Calculated properties

[r²SCAN] PdCrIrO6 in P-31c, No. 163: modulus of the Cr atomic spin moment with SO coupling = 1.89 μ_B, modulus of the Ir atomic spin moment with SO coupling = 0.43 μ_B, net spin moment with SOC = 1.15 μB per formula unit
[r²SCAN] Ta2RuPt in I4/mmm, No. 139: density of states at the Fermi energy = 0.61 per eV per atom
[r2SCAN+rVV10] Hf3SiO8 in C2, no spin: mean atomic volume = 10.5 Å^3/atom
[r²SCAN] HfMnPtRh in F-43m, No. 216 (remark: doubtful: the cell is unstable against strain in DFT): elastic modulus C11 = 125.3 GPa, elastic modulus C12 = 215.7 GPa, elastic modulus C44 = 84.11 GPa